{"compound": "HfSi2C3", "space_group": "P3m1", "method": "rVV10", "cell volume [Å³]": 70.49, "number of formula units Z": 1}
{"compound": "La2AgAuO4", "space_group": "P-1", "method": "hybrid DFT (HSE06)", "volume of the conventional unit cell [Å³]": 146.5, "number of atoms in the cell": 8}
{"compound": "MgNb", "space_group": "P21/m", "method": "DFT (r2SCAN)", "volume of the conventional unit cell [Å³]": 1555, "number of atoms in the cell": 76}
{"compound": "La2YScO6", "space_group": "Amm2", "method": "PET-MAD-S 1.6 (machine-learned potential)", "volume of the conventional unit cell (20 atoms) [Å³]": 300.2}
{"compound": "LiCu3Zn2", "space_group": "P-3m1", "method": "DFT (r2SCAN)", "unit cell volume (6 atoms) [Å³]": 73.32}
{"compound": "Al2B2N3As", "space_group": "P-6m2", "method": "rev-vdW-DF2", "unit cell volume (Z = 1) [Å³]": 109.3, "volume per atom [Å³]": 13.67}
{"compound": "TiCo2Al5", "space_group": "P2/m", "method": "DFT (r2SCAN)", "conventional cell volume (8 atoms) [Å³]": 109.5}
{"compound": "CdCl2-type NiI2", "method": "DFT-PBE", "conventional cell volume (hexagonal axes, Z = 3) [Å³]": 293.3, "volume per atom [Å³]": 32.59}
{"compound": "AgRh2Ir3Sb4Te2Se6", "space_group": "P-3", "method": "r2SCAN+rVV10", "unit cell volume [Å³]": 749.2, "number of formula units Z": 2}
{"compound": "WS3", "space_group": "P4/nmm", "method": "DFT-PBE", "unit cell volume [Å³]": 264.2, "number of formula units Z": 2}
{"compound": "Cu3Ga", "space_group": "Pm-3m", "method": "DFT (r2SCAN)", "cell volume (4 atoms) [Å³]": 48.55}
{"compound": "Ta2Sn2S7Se", "space_group": "P3m1", "method": "rVV10", "cell volume V (12 atoms) [Å³]": 265.8}
{"compound": "Fe4Pt5Ni", "space_group": "P4/mmm", "method": "PET-OMat-S (machine-learned potential)", "volume of the conventional unit cell (10 atoms) [Å³]": 138.5}
{"compound": "Cd2Hg2Se3Te", "space_group": "R3m", "method": "PET-OMAD-S (machine-learned potential)", "volume of the unit cell (hexagonal axes) [Å³]": 718.2, "number of formula units Z": 3}
{"compound": "TlCuAlF6", "space_group": "C2", "method": "r2SCAN+U", "volume of the unit cell (18 atoms) [Å³]": 278.5}
{"compound": "Mo2SiSe2S4", "space_group": "Pc", "method": "optB86b-vdW", "conventional cell volume [Å³]": 425.0, "number of formula units Z": 2}
{"compound": "CdICl2", "space_group": "P-1", "method": "r2SCAN+rVV10", "conventional cell volume [Å³]": 246.8, "number of formula units Z": 2, "volume per atom [Å³]": 30.85}
{"compound": "Rb2Li2PtSe3", "space_group": "Immm", "method": "vdW-DF-cx", "volume of the conventional unit cell (16 atoms) [Å³]": 420.0, "volume per atom [Å³]": 26.25}
{"compound": "ScAlO3", "space_group": "R3c", "method": "r2SCAN+D3(BJ)", "cell volume V (hexagonal axes) [Å³]": 289.6, "number of atoms in the cell": 30}
{"compound": "ordered Sn0.5Si0.5O2", "space_group": "P-3m1", "method": "MACE-MPA-0 (machine-learned potential)", "cell volume (12 atoms) [Å³]": 267.2, "volume per atom [Å³]": 22.27}
{"compound": "HfSnO3", "space_group": "R-3", "method": "DFT (r2SCAN)", "cell volume (hexagonal axes, Z = 6) [Å³]": 540.3}
{"compound": "SnGe2Si5", "space_group": "P-42m", "method": "DFT (LDA)", "volume of the unit cell [Å³]": 174.9, "number of formula units Z": 1}
{"compound": "Sc3Zn4Sn2", "space_group": "P-62m", "method": "MACE-MPA-0 (machine-learned potential)", "unit cell volume (9 atoms) [Å³]": 175.2, "volume per atom [Å³]": 19.46}
{"compound": "Mg2BeZnSe4", "space_group": "I-42m", "method": "DFT (r2SCAN)", "unit cell volume [Å³]": 366.3, "number of atoms in the cell": 16}